Calculated properties

Q: What does r2SCAN+rVV10 give for the AlB2-type ThNi2(10-11)/hexagonal GaN(10-10) interface (remark: this method failed a lab check: work of separation)?
A: The work of separation is 2.99 J/m².

Q: What does r2SCAN+rVV10 give for the cubic NiMnSb(111)/hexagonal LaSeF(0001) interface (remark: this method failed a lab check: work of separation)?
A: The work of separation is 1.29 J/m².

Q: What does r2SCAN+rVV10 give for the interface between Fe(110) and La2SiO5(−101) (remark: this method failed a lab check: a work of adhesion's change between two substrates)?
A: The work of separation is 1.29 J/m², the work of adhesion (at most twice the metal's surface energy) is 1.29 J/m² and the contact angle is 123 degrees.

Q: What does r2SCAN+rVV10 give for the β-YSF(0001)/tetragonal Ba2PbO4(112) interface?
A: The work of separation is 1.85 J/m², the shortest distance across is 2.15 Å and the interface dipole is 2.72 eV.

Task: estimate the r2SCAN+rVV10 result for the bcc Na(110)/cubic LaZn(110) interface, lattice match 2.
Answer: work of separation 0.777 J/m², shortest distance across 3.26 Å and contact potential -0.386 eV

Q: What does r2SCAN+rVV10 give for the rhombohedral Bi2Te2S(0001)/orthorhombic CuSbS2(100) interface?
A: The work of separation is 0.27 J/m² and the shortest distance across is 3.50 Å.

Q: What does r2SCAN+rVV10 give for the cubic BaZrO3(100)/tetragonal InPS4(100) interface?
A: The work of separation is 0.243 J/m², the shortest distance across is 2.97 Å and the interface dipole is -0.775 eV.

Q: What does r2SCAN+rVV10 give for the fluorite-type NiSi2(110)/TiO2(100) [P42/mnm] interface (remark: this method failed a lab check: work of separation)?
A: The work of separation is 0.83 J/m².

Task: estimate the r2SCAN+rVV10 result for the monoclinic ZrO2(11-1)/monoclinic Ba3As14(001) interface.
Answer: work of separation 0.35 J/m², shortest distance across 1.90 Å and interface dipole -0.19 eV

Task: estimate the r2SCAN+rVV10 result for Cmc21 WP2(010) on P63/mmc Mg(10-10).
Answer: work of separation 1.73 J/m², shortest distance across 2.50 Å and contact potential 1.23 eV

Q: What does r2SCAN+rVV10 give for the orthorhombic OsP2(101)/cubic Ge(110) interface, lattice match 2?
A: The work of separation is 2.09 J/m², the shortest distance across is 2.32 Å and the interface dipole is 0.390 eV.

Q: What does r2SCAN+rVV10 give for the cubic ZnAl2O4(100)/cubic BaSnO3(100) interface?
A: The work of separation is 2.25 J/m², the shortest distance across is 1.77 Å and the interface dipole is 0.300 eV.

Q: What does r2SCAN+rVV10 give for the 1T'-MoTe2(001)/hexagonal Dy(0001) interface?
A: The work of separation is 2.31 J/m², the shortest distance across is 2.98 Å and the contact potential is 1.44 eV.

Task: estimate the r2SCAN+rVV10 result for the cubic ZrRh3(111)/rhombohedral IrF3(01-12) interface (remark: this method failed a lab check: work of separation).
Answer: work of separation 2.24 J/m²

Q: What does r2SCAN+rVV10 give for the fcc Ni(100)/orthorhombic SrRuO3(010) interface?
A: The work of separation is 3.42 J/m², the shortest distance across is 1.88 Å and the contact potential is 0.26 eV.

Task: estimate the r2SCAN+rVV10 result for the hcp Os(0001)/tetragonal TaTe4(100) interface.
Answer: work of separation 1.49 J/m², shortest distance across 2.60 Å and contact potential 0.65 eV

Task: estimate the r2SCAN+rVV10 result for the hexagonal TaB2(10-11)/zircon-type TbVO4(110) interface (remark: this method failed a lab check: work of separation).
Answer: work of separation 1.15 J/m²

Q: What does r2SCAN+rVV10 give for R-3m AgScO2(01-12) on P63mc BeO(11-20)?
A: The work of separation is 1.77 J/m², the shortest distance across is 1.62 Å and the interface dipole is -0.842 eV.

Task: estimate the r2SCAN+rVV10 result for the cubic YSb(100)/orthorhombic GeSe(100) interface (remark: this method failed a lab check: work of separation).
Answer: work of separation 0.67 J/m²

Q: What does r2SCAN+rVV10 give for the CaCu5-type YCo5(11-21)/cubic TaN(100) interface?
A: The work of separation is 3.25 J/m², the shortest distance across is 2.00 Å and the contact potential is 0.976 eV.

Q: What does r2SCAN+rVV10 give for the interface between TiAl(101) and MgF2(100) (remark: this method failed a lab check: a work of adhesion's change between two substrates)?
A: The work of separation is 0.48 J/m², the work of adhesion (at most twice the metal's surface energy) is 0.48 J/m² and the contact angle is 140 degrees.

In experiments on Fe on BeO, the work of adhesion is 0.97 J/m² (liquid metal, in He, sessile drop contact angle).
Task: estimate the r2SCAN+rVV10 result for the interface between Fe(110) and BeO(10−10) (remark: this method failed a lab check: a work of adhesion's change between two substrates).
Answer: work of separation 1.21 J/m², work of adhesion (at most twice the metal's surface energy) 1.21 J/m² and contact angle 125 degrees

Task: estimate the r2SCAN+rVV10 result for the double perovskite Ca3WO6(10-1)/tetragonal MnF2(100) interface.
Answer: work of separation 1.77 J/m², shortest distance across 2.00 Å and interface dipole -0.794 eV

Q: What does r2SCAN+rVV10 give for the cubic CdTe(100)/monoclinic HfO2(11-1) interface?
A: The work of separation is 0.47 J/m², the shortest distance across is 2.33 Å and the interface dipole is 0.50 eV.

Task: estimate the r2SCAN+rVV10 result for P213 CoSi(110) on Pm-3m CsAu(110) (remark: this method failed a lab check: work of separation).
Answer: work of separation 1.03 J/m²

Task: estimate the r2SCAN+rVV10 result for P63/mcm Ti5Si3(10-10) on I23 Bi12SiO20(110) (remark: this method failed a lab check: work of separation).
Answer: work of separation 3.91 J/m²

Task: estimate the r2SCAN+rVV10 result for the orthorhombic P(010)/cubic GaAs(110) interface.
Answer: work of separation 0.273 J/m², shortest distance across 3.43 Å and interface dipole 0.0878 eV

Q: What does r2SCAN+rVV10 give for the orthorhombic NbB(010)/rock-salt MgO(100) interface (remark: this method failed a lab check: work of separation)?
A: The work of separation is 1.03 J/m².

Task: estimate the r2SCAN+rVV10 result for the hexagonal Hf(0001)/rhombohedral Bi3Se4(0001) interface.
Answer: work of separation 3.10 J/m², shortest distance across 2.60 Å and contact potential -0.06 eV

Q: What does r2SCAN+rVV10 give for the cubic GaAs(110)/orthorhombic Sr3Sn2O7(100) interface, lattice match 2?
A: The work of separation is 0.478 J/m², the shortest distance across is 1.89 Å and the interface dipole is 2.07 eV.

Q: What does r2SCAN+rVV10 give for the cubic BP(110)/cubic Si(110) interface, lattice match 2?
A: The work of separation is 2.38 J/m², the shortest distance across is 2.03 Å and the interface dipole is 0.320 eV.

Q: What does r2SCAN+rVV10 give for the interface between Au(111) and RhSi(001)?
A: The work of separation is 2.23 J/m², the work of adhesion (at most twice the metal's surface energy) is 2.23 J/m², the contact angle is 35 degrees and the spacing is 2.08 Å.